First-principles data

## NH4VO3 (space group Pbcm)
r²SCAN+rVV10 results
mean Bader effective charge QB of N: -1.19 e
mean Bader effective charge QB of H: 0.51 e
mean Bader effective charge QB of V: 2.25 e
mean Bader effective charge QB of O: -1.03 e

## monoclinic Cu2 In3 Mg4 (space group No. 12)
r2SCAN meta-GGA results
mean Bader atomic volume of magnesium: 7.7 Å³
mean Bader atomic volume of copper: 25.0 Å³
mean Bader atomic volume of indium: 33.2 Å³

## tetragonal C1 Ga1 Ru1 Y2 (space group No. 123)
r2SCAN meta-GGA results
bulk modulus B0: 116 GPa

## hexagonal Ni1 Pt1 Y1 (space group No. 189)
r2SCAN meta-GGA results
N(EF) with SOC: 0.51 per eV per atom
cohesive energy Ec including the spin-orbit interaction: 5.39 eV per atom

## tetragonal As1 Mg1 Sc1 Y2 (space group No. 123)
SevenNet-0 (machine-learned potential) results
lowest q = 0 optical phonon frequency ν_opt (minus sign if imaginary): 39.11 cm^-1

## tetragonal Rh5 Sc4 Zr1 (space group No. 123), Ta_Zr defect, 1-in-4 replacement
r2SCAN meta-GGA results
density of states N(E) averaged over approximately EF ± 0.4 eV: 0.575 states/eV per atom

## RuNiCu (space group P3m1)
DFT (PBEsol) results
remark: without LO-TO splitting
highest Γ-point phonon frequency: 276 cm^-1

## rhombohedral Br8 Na3 Tl3 V1 (space group No. 166)
r²SCAN+U+rVV10 results
Curie–Weiss temperature: -1.3 K

## monoclinic Al1 La2 Zn3 (space group No. 8)
DFT (PBEsol) results
enthalpy of formation: -0.38 eV per atom

## GeIrO3 (space group Pmma)
r2SCAN meta-GGA results
V/N: 14.7 Å^3/atom

## monoclinic Na3 Sc1 Se6 Y2 (space group No. 12)
r²SCAN+rVV10 results
remark: without LO-TO splitting
highest Γ-point phonon frequency: 248 cm^-1

## gallium monoarsenide
HSE06+SOC results
S (undoped, 900 K): -491 μV K⁻¹